DFT results

We ran r²SCAN on monoclinic FeCo3B4 [Cm, no. 8] (remark: doubtful) and found that its ΔH_f is -0.26 eV/atom.

We ran PBEsol on trigonal SrRuNiO6 [P312, no. 149] and found that its volume per atom is 12.8 Å^3/atom.

We ran r2SCAN with HSE06 band edges on a Ca-on-Sn antisite in cubic Ca6SnO8 [Fm-3m, no. 225] (growth conditions giving the lowest defect formation energy) (remark: further charges may be stable) and found that its ΔE_f(q = -1) with the Fermi energy at the VBM is 4.75 eV and its ΔE_f(q = -2) with the Fermi energy at the VBM is 6.76 eV.

We ran optB86b-vdW on a (001) film of La3Pt3P2 (about 8 Å thick (on the ordered crystal's own axes), with Pd for the outermost Pt) and found that its work function Φ is 3.77 eV.

We ran r2SCAN with HSE06 band edges on a H interstitial defect in monoclinic GaAl2As3 [Cc, no. 9] (growth conditions giving the lowest defect formation energy) and found that its ΔE_f(q = +1) with the Fermi energy at the VBM is 1.25 eV, its ΔE_f(q = 0) with the Fermi energy at the VBM is 2.84 eV and its ΔE_f(q = -1) with the Fermi energy at the VBM is 3.08 eV.

When monoclinic Na2Ni2PdSe4 [C2/m, no. 12] is calculated with PBEsol, the ΔH_f is -0.54 eV/atom.

We ran r2SCAN with spin–orbit coupling on monoclinic AgV2S4 [C2/m, no. 12] and found that its MAE per unit volume is 0.081 MJ/m³, its magnetocrystalline anisotropy energy is 0.032 meV per magnetic atom, its anisotropy field B_a is 0.74 T, its magnetic hardness parameter κ is 1.16, its theoretical (BH)_max is 15 kJ/m³ and its spin part of the magnetisation is 0.27 T.

We ran HSE06 on monoclinic Na2CeYS4 [P2/m, no. 10] and found that its computed bandgap energy is 2.79 eV.

When tetragonal Ti2NbFe [P4/mmm, no. 123] is calculated with r²SCAN (remark: metallic, and in good metals electrons carry most of the heat), the K/μ is 2.55, the P-wave velocity V_P is 5.62 km/s, the speed of sound (transverse waves) is 2.85 km/s, the average sound speed v_avg is 3.20 km/s, the T_D is 383 K and the amorphous limit of the lattice thermal conductivity is 1.0 W/(m·K).

We ran HSE06 with spin–orbit coupling on p-type carriers in Ruddlesden-Popper Ba4Zr3S10 [I4/mmm, no. 139] and found that its thermopower S with 1e+18 carriers/cm³ at 600 K is 729 uV/K, its thermopower S with 1e+19 carriers/cm³ at 600 K is 531 uV/K, its thermopower S with 1e+20 carriers/cm³ at 600 K is 334 uV/K and its thermopower S with 1e+21 carriers/cm³ at 600 K is 141 uV/K.

When orthorhombic SrHfNi10 [Pmmm, no. 47] is calculated with r²SCAN, the electric field gradient V_zz at Sr is 5.07 ×10²¹ V/m², the EFG asymmetry parameter η at the Sr site is 0.22, the abs(C_Q) for Sr is 37.4 MHz, the highest zero-field quadrupole resonance frequency of the Sr nuclei is 6.20 MHz, the electric field gradient V_zz at Hf is 24.2 ×10²¹ V/m² and the EFG asymmetry parameter η at the Hf site is 0.23.

When orthorhombic FePd4Pt3 [Pmmn, no. 59] is calculated with r²SCAN, the electric field gradient V_zz at Fe is 0.50 ×10²¹ V/m².

When rhombohedral InGeSe [R-3m, no. 166] is calculated with HSE06, the HSE06 band gap of the free-standing monolayer is 1.42 eV.

When rhombohedral LiSc2BiO6 [R3, no. 146] (under biaxial strain of -2.25% in the (0001) plane) is calculated with HSE06, the ε_zz (z normal to the (0001) plane) is 1.731 %.

We ran r²SCAN on K2UTiO6 [Fm-3m] and found that its electron effective mass for density of states calculations is 47 m_0, its N_c at 300 K is 8.1e+21 cm^-3, its ΔE to next CB is 0.26 eV, its hole effective mass is 3.2 m_0, its valence-band density-of-states effective mass is 21 m_0 and its N_v at 300 K is 2.4e+21 cm^-3.

When cubic NaPt3O4 [Pm-3n, no. 223] is calculated with r²SCAN, the ratio of absorption cross-section to particle volume for a small sphere suspended in water at wavelengths of 400 to 700 nm is 19 μm²/μm³ and the ratio of absorption cross-section to particle volume for a small sphere suspended in water at wavelengths of 700 to 1350 nm is 15 μm²/μm³.